DFT results

When Ca4GeN4 (space group P-43n) is calculated with the study of doping limits (r2SCAN, against HSE06's band edges), the p-type pinning energy relative to the VBM is 0.50 eV and the n-type dopability limit below the conduction-band minimum (CBM) is 1.66 eV.